DFT results

Q: What does r²SCAN+rVV10 give for Ca3PbCl8 in R-3m?
A: The Pb 6s orbital occupancy per atom is 2.0, the occupied Pb 6s band centre relative to the VBM is -5.70 eV, the Pb 6p orbital occupancy per atom is 1.3, the Cl 3p orbital occupancy per atom is 5.7 and the occupied Cl 3p band centre relative to the VBM is -1.79 eV.

Task: estimate the r²SCAN+rVV10 result for C6H6Cl2N2Pt in P21/c.
Answer: H 1s orbital occupancy per atom 0.6, occupied H 1s band centre relative to the VBM -6.49 eV, Cl 3p orbital occupancy per atom 5.5 and occupied Cl 3p band centre relative to the VBM -2.07 eV